Formula; Symmetry; System; Method; Remark; Result
Ti2Rh2Cu2InAl; P-4m2; -; DFT (r2SCAN); -; "wavelength at the reflectance minimum 490 nm; R at the reflectance dip 44 %"
MgRu2Si2; I4/mmm; -; DFT (r2SCAN); -; formation energy -0.5 eV/atom
hexagonal CsSc(SeO3)2; P6_3; -; G0W0 from r2SCAN, before the exciton; -; calculated QP gap E_g (G₀W₀, no e–h interaction) 7.15 eV
Rb3CrO8; I-42m; on the lattice of K3CrO8; DFT (r2SCAN); -; magnetic moment per atom 0.1 μB per atom
rhombohedral SrRhPd2Ga4; R-3m; -; DFT (r2SCAN); -; "wavelength at the reflectance minimum 410 nm; R at the reflectance dip 34 %"
orthorhombic Mo3Rh2Cu3; Amm2; -; PET-MAD-S 1.6 (machine-learned potential); doubtful: it relaxed to a cell whose proportions differ from the given one's by over 8%; lowest q = 0 optical phonon frequency ν_opt (minus sign if imaginary) 40.55 1/cm
tetragonal rutile SnO2; -; defect pair of F on the O site and a vacant Sn site; hybrid DFT (HSE06); "F_O–v_Sn can rearrange into a lower defect; v_Sn(-4) may not be converged; v_Sn can rearrange into a lower defect"; complex binding energy (F_O (q = +1) + Va_Sn (q = -4) -> (F_O–Va_Sn) (q = -3), positive means attraction) 2.77 eV
tetragonal RbBaUSe4; I4mm; -; r2SCAN+rVV10; -; "first-neighbor distance r(U–Se) 2.66 Å; first-neighbor distance r(Ba–Se) 3.24 Å; first-neighbor distance r(Rb–Se) 3.27 Å"
Na6ZrO5; I4mm; -; DFT (r2SCAN); -; "formation energy relative to the convex hull 13 meV per atom; cohesive energy E_c 4.27 eV/atom; ρ 3.23 g cm⁻³"
eulytite-type Bi4Ge3O12; -; -; DFT (r2SCAN); -; "avg. Bader charge (Bi) 2.04 e; avg. Bader charge (Ge) 2.46 e; avg. Bader charge (O) -1.30 e"
tetragonal CuIn5Se4S4; P-42m; free carriers (electrons); HSE06 with spin–orbit coupling; -; "thermopower at 300 K for a doping level of 1e+18 cm⁻³ -267 μV K⁻¹; thermopower at 300 K for a doping level of 1e+19 cm⁻³ -103 μV K⁻¹; thermopower at 300 K for a doping level of 1e+20 cm⁻³ -28 μV K⁻¹"
ScTi5Fe6; Immm; -; DFT (r2SCAN); -; "N_3d(E_F) of Sc in states/(eV·Sc atom) 0.082; N_3d(E_F) of Ti in states/(eV·Ti atom) 0.12; N_3d(E_F) of Fe in states/(eV·Fe atom) 0.14"
rhombohedral Nb3VSe8; R-3m; -; r2SCAN+rVV10; -; "C11 120 GPa; C12 20.7 GPa; C13 12.8 GPa; C33 46.4 GPa; C44 7.5 GPa; C14 0.0 GPa"
CsPb2PuBr8; P2/m; -; r2SCAN+rVV10 shifted to the HSE06 gap; -; "photon energy at which the direct absorption coefficient reaches 1 μm⁻¹ 4.04 eV; calculated absorption onset energy minus bandgap 0.75 eV; photon energy at which the direct absorption coefficient reaches 10 μm⁻¹ 5.44 eV; coefficient of direct absorption for 589 nm light 0.00 per μm; ideal solar cell efficiency for a 0.5 μm thick absorber with direct absorption only 0.1 %"
β-Ni2P2O7; -; (11-1) slab, terminated by a half layer of O over a half layer of O and P, from the bulk band edges; hybrid DFT (HSE06); -; surface electron affinity 5.1 eV
Ta3Fe2Ru; P4/mmm; -; DFT (r2SCAN); -; K_0 232 GPa
tetragonal FeNbN; P4/nmm; -; DFT (r2SCAN); -; "450 nm reflectance 49 %; 550 nm reflectance 48 %; 633 nm reflectance 49 %; 650 nm reflectance 50 %"
monoclinic Mn2CrSbO6; P2_1/c; -; Boltzmann equation in r2SCAN; without scattering by spins; "anisotropy factor κ_lat(max)/κ_lat(min) at T = 300 K from the BTE with the r2SCAN meta-GGA 1.28; smallest principal value of the lattice thermal conductivity tensor at 300 K from the Boltzmann transport equation with r²SCAN 3.81 W/mK; Tr(κ_L)/3 (r2SCAN, T = 300 K) 4.22 W/mK"
K2MgH4; I4/mmm; interstitial H, in equilibrium with the phases into which the crystal would decompose; r2SCAN with HSE06 band edges; -; formation energy for E_F in the middle of the band gap 1.57 eV
SrPdPtSn2; I-4m2; -; DFT (r2SCAN); -; "ε_2 at 0.5 eV excluding the intraband (Drude) term 49; ε_2 at 0.75 eV excluding the intraband (Drude) term 24; ε_2 at 1 eV excluding the intraband (Drude) term 18; ε_2 at 1.25 eV excluding the intraband (Drude) term 14; ε_2 at 1.5 eV excluding the intraband (Drude) term 11; ε_2 at 2 eV excluding the intraband (Drude) term 8.1"
monoclinic V2FeRuAs2; P2_1/m; NM calculation; DFT (r2SCAN); -; V/N 13 A^3/atom
hexagonal Ba5CaMg3; P6_3/mcm; -; DFT (r2SCAN); -; "saturation magnetization 0.025 T; electron spin polarisation at ε_F -12 %"
orthorhombic FeP4; C222_1; -; r2SCAN with spin–orbit coupling; The undoped crystal's own electrons and holes change the coefficient by 10 μV/K or more up to 10¹⁸ per cm³ at 900 K, and the second set's often at heavier doping and lower temperature too. Those values hang on the gap, and on giving electrons and holes the same relaxation time. r2SCAN usually makes a gap too narrow. HSE06 gives these bands a gap of 1.81 eV; "Seebeck coefficient along a at zero doping and T = 600 K 33 μV K⁻¹; Seebeck coefficient along a at zero doping and T = 900 K 18 μV K⁻¹; Seebeck coefficient S_b of the undoped material at 600 K -37 μV K⁻¹; Seebeck coefficient S_b of the undoped material at 900 K -60 μV K⁻¹; intrinsic Seebeck coefficient along the c axis at 600 K -408 μV K⁻¹; intrinsic Seebeck coefficient along the c axis at 900 K -310 μV K⁻¹"
tetragonal KPd2GaSe4; P4/nmm; -; hybrid DFT (HSE06); -; "calculated smallest direct band-gap energy E_g,dir 1.42 eV; calculated E_gap with SO coupling 1.10 eV; ρ 4.93 g cm⁻³; formation energy with respect to competing phases 102 meV per atom"
CaV(CO3)2; R-3; -; r2SCAN+U; -; "shear modulus G 42.9 GPa; E 113 GPa; negative ratio of transverse to axial strain 0.31; ρ 3.19 g cm⁻³; bulk modulus of elasticity 95.3 GPa; A^U 2.0"
monoclinic NiPt2O2(AsO4); C2/c; -; r2SCAN+U; -; density of states at the Fermi level with spin-orbit coupling 0.12 per eV per atom
A-La2O3; -; Si on the La site; DFT (r2SCAN); -; "metastable (1+/0) defect level above the top of the valence band 3.97 eV; metastable (0/1-) defect level above the top of the valence band 3.93 eV"
CaSnO3(001) [Pnma] on top of SnO2(100) [P4_2/mnm]; -; -; r2SCAN+rVV10; -; "separation work 2.22 J/m²; d_min (film–substrate) 2.03 Å; dipole-induced potential shift at the interface -2.11 eV"
hexagonal CaCuIn; P-62m; -; DFT (r2SCAN); -; "ε′(633 nm) -8.5; ε_2 at 633 nm 16"
hexagonal CrNbSe4; P-6m2; -; r2SCAN+rVV10; -; maximum sphere-projected spin moment 2.43 μB
rhombohedral SnS2; R-3m; P on the S site, Wyckoff position 6c at (0, 0, 0.25); r2SCAN+rVV10 with HSE06 band edges; further charges may be stable; "zero-phonon line (ZPL) for hole capture at q = -1 1.20 eV; lattice relaxation energy for hole capture by the -1 charge state 0.38 eV; average phonon energy ⟨ħω⟩ for hole trapping at a defect of charge -1 23 meV; lower limit of the Huang-Rhys parameter for hole capture at q = -1 16.4; classical barrier ΔE_b for non-radiative hole capture in the -1 charge state 0.45 eV; emission peak energy for radiative hole capture in charge state -1 0.82 eV"
cubic CaTiF6; Fm-3m; uniaxially strained by +1% along [110]; N12; -; calculated min. direct gap 4.630 eV